Calculated properties

| compound | space group | case | functional | remark | result | expt. |
|---|---|---|---|---|---|---|
| Sr3O2(PO4) | Cmc21 | - | r2SCAN shifted to the HSE06 gap | - | calculated onset above band gap 0.00 eV; onset of direct absorption at 10 per μm 2.54 eV; direct absorption at 589 nm 0.00 per μm; efficiency of an ideal solar cell 0.5 μm thick by direct absorption 11.6 % | - |
| Mo2NiP3 | C2/m, No. 12 | - | DFT-r2SCAN | - | colour CIELAB (L*) 77; colour CIELAB (a*) -1; colour CIELAB (b*) 4; colour CIELAB (C*) 5 | - |
| As2Te2S | P21/c | - | DFT-HSE06 | - | calculated least direct gap 1.29 eV; calculated band gap with spin-orbit coupling 1.09 eV | - |
| La7Y5Nb4O28 | Pm, No. 6 | - | r2SCAN shifted to the HSE06 gap | - | refractive index at 589 nm (along b) 2.08; refractive index at 589 nm (nearly perpendicular to the bc plane) 2.12; refractive index at 589 nm (at 3° from c) 2.14 | - |
| cubic LaAlO3 (110)/cubic CdS (110) interface | - | - | r2SCAN+rVV10 with HSE06 band edges | - | valence offset (film less substrate) -1.31 eV; conduction offset (film less substrate) 1.45 eV | - |
| Rh2PtZn | Cm | - | DFT-r2SCAN | - | electrons per atom (filled shells, Rh 4d) 8.3; band centre from the Fermi level (filled shells, Rh 4d) -2.68 eV; electrons per atom (filled shells, Pt 5d) 9.0; band centre from the Fermi level (filled shells, Pt 5d) -3.70 eV; electrons per atom (filled shells, Zn 3d) 10; band centre from the Fermi level (filled shells, Zn 3d) -7.20 eV | - |
| Ba4Pd3In | Pmm2, No. 25 | - | DFT-r2SCAN | - | mean Bader basin volume (Ba) 31.4 Å³; mean Bader basin volume (Pd) 34.6 Å³; mean Bader basin volume (In) 38.2 Å³ | - |
| P63/mmc Nd(0001) on P213 RuSi(110) | - | - | r2SCAN+rVV10 with HSE06 band edges | this method failed a lab check: a barrier's change between two metals on one substrate; 4f levels left out | electron barrier 0.454 eV; hole barrier 0.242 eV | - |
| matlockite-type BaClF | P4/nmm, No. 129 | - | DFT-r2SCAN | - | electronic permittivity 2.81; ionic permittivity 5.49; refractive index 1.68; birefringence 0.012; reflectance below the gap 0.064; electronic polarisability 6.32 Å³ per formula unit | refractive index = 1.64 (tetragonal, at 589 nm, single index listed) |
| NiCuGa4 | Fmmm, No. 69 | point defect Zn(Ni), site fraction 1/4 | GAM | - | substitution energy 1.34 eV | - |
| Sr4Ca4Mn7FeO24 | Cm, No. 8 | - | r2SCAN+U | - | electrons per atom (filled shells, Mn 3d) 4.8; band centre from the Fermi level (filled shells, Mn 3d) -4.22 eV; electrons per atom (filled shells, Fe 3d) 5.6; band centre from the Fermi level (filled shells, Fe 3d) -5.77 eV; electrons per atom (filled shells, O 2p) 5.1; band centre from the Fermi level (filled shells, O 2p) -2.52 eV | - |
| MnCo3Al4 | P4/mmm | - | PBEsol+DMFT | - | largest lasting moment of a d shell in the paramagnet 2.000 μB; largest instantaneous moment of a d shell 2.599 μB | - |
| MgHfPd2 | Fm-3m, No. 225 | biaxially strained by +3% in the (111) plane, cell otherwise fixed | LAK | - | density of states within about 0.2 eV of the Fermi level 0.572 states/eV per atom; mean Fermi velocity 6.237 10⁵ m/s; energy relative to the unstrained cell 26.02 meV/atom; mean in-plane stress, positive in tension 7.236 GPa | - |
| NiCr3(SO4)6 | R3 | at 300 K | r2SCAN+U | - | isochoric heat capacity 2.12 MJ/(m³ K) | - |
| AgAl3(001) surface | Pmmn, No. 59 | 11.1 Å thick | DFT-PBEsol | doubtful | density of states within about 0.2 eV of the Fermi level 0.346 states/eV per atom | - |
| Zr2TiIr2 | Immm | - | DFT-r2SCAN | - | calculated band gap 0.00 eV | - |
| ScRuGa2 | Fm-3m | - | DFT-r2SCAN | - | energy of formation -0.56 eV per atom | - |
| Sr3Ag4Sn2 | C2/m | - | DFT-r2SCAN | - | field gradient Vzz (Sn) 13.1 ×10²¹ V/m²; field gradient's asymmetry (Sn) 0.39 | - |
| CaIn2P2(10-10) surface | P63/mmc, No. 194 | terminated by In (out of InP) over P (out of InP) and Ca | DFT-r2SCAN | - | tensile surface stress averaged over directions 0.3 N/m | - |
| Fe7O2F14 | P-1 | - | DFT-HSE06 | - | calculated band gap 1.45 eV | - |
| Rb2HfH6 | Ama2 | - | DFT-r2SCAN | - | bulk modulus 35 GPa | - |
| Ag2CuSnS4 | Fmm2, No. 42 | - | DFT-HSE06 | - | energy of formation -0.25 eV per atom | - |
| SrCaI4 | P2/m | - | r2SCAN+rVV10 shifted to the HSE06 gap | - | onset of direct absorption at 1 per μm 5.27 eV; calculated onset above band gap 0.76 eV; onset of direct absorption at 10 per μm 5.41 eV; direct absorption at 589 nm 0.00 per μm; efficiency of an ideal solar cell 0.5 μm thick by direct absorption 0.0 % | - |
| TlHg3Cl7 | C2/m, No. 12 | - | r2SCAN+rVV10 | - | electron mass within layers 0.61 m_e; electron density of states mass 0.87 m_e; effective density of conduction states at 300 K 2e+19 per cm³; distance to the next conduction band 0.99 eV; hole mass 0.85 m_e; hole mass within layers 0.58 m_e | - |
| K2SnTeO6 | R3, No. 146 | - | DFT-r2SCAN | - | energy above hull 6 meV/atom; cohesive energy 4.10 eV/atom; density 4.51 g/cm³; formation energy with spin-orbit coupling -1.665 eV/atom | - |
| KTlHgCl4 | P21/m, No. 11 | - | r2SCAN+rVV10 | - | energy above hull 50 meV/atom; cohesive energy 2.66 eV/atom; density 4.68 g/cm³; formation energy with spin-orbit coupling -1.312 eV/atom | - |
| SrRuSi2 | P21/m, No. 11 | - | DFT-r2SCAN | - | quadrupole coupling size (Ru) 40.1 MHz; highest NQR line (Ru) 11.7 MHz | - |
| Hg2CdZnS4 | I-42m, No. 121 | point defect Al(Zn) | r2SCAN with HSE06 band edges | - | transition level above valence band (+1/0) 1.36 eV; transition level below conduction band (+1/0) 0.01 eV | - |
| α-GaN | - | - | r2SCAN+D4 | - | static permittivity 9.8 | static permittivity = 8.9 (300 K) |
| Cu2B2SeS3 | C2, No. 5 | - | DFT-r2SCAN | signs depend on the cell's orientation | Pockels coefficient (r12) -0.67 pm/V; Pockels coefficient (r52) 0.63 pm/V; Pockels coefficient (r32) 0.61 pm/V; Pockels coefficient (r63) 0.59 pm/V; Pockels coefficient (r61) -0.39 pm/V; Pockels coefficient (r43) 0.33 pm/V | - |
| LiNbO3-type MgSnO3 | - | - | PBE0-1/3 | - | calculated band gap 5.68 eV | MgSnO3 (phase not stated): optical gap = 3.38 eV (film, direct allowed, spray-deposited from 1:1 Mg:Sn solution, annealed at 500 C, Tauc plot) |
| Na2UMoO6 | P21/c, No. 14 | - | r2SCAN+U | - | mean Bader charge (Na) 0.89 e; mean Bader charge (U) 2.99 e; mean Bader charge (Mo) 2.43 e; mean Bader charge (O) -1.20 e | - |